## C₂HAgN₄O₂ (space group P2₁/c)
r²SCAN+rVV10 shifted to the HSE06 gap results
direct-transition absorption onset at α = 1 × 10⁴ cm⁻¹: 2.91 eV
calculated absorption onset energy minus bandgap: 0.11 eV
direct-transition absorption onset at α = 10 × 10⁴ cm⁻¹: 3.02 eV
direct-transition absorption coefficient α(589 nm): 0.00 per μm
ideal solar cell efficiency for a 0.5 μm thick absorber with direct absorption only: 5.4 %

## silver tetrachloroaurate (AgAuCl₄) (space group C2/c), 2D slab, 1 layer
rVV10 results
cleavage energy Ecl: 0.3 J m-2

## Cs6Li9SBr14 (space group Cm)
DFT-PBEsol results
max. atomic spin moment ms: 0.503 μB

## dicalcium nitride hydride (Ca₂NH) (space group Fd3̄m), at 300 K
DFT-r2SCAN results
50% quantile of the κL-weighted phonon frequency distribution for a 100 nm grain size: 95 1/cm
90% quantile of the κL-weighted phonon frequency distribution for a 100 nm grain size: 254 1/cm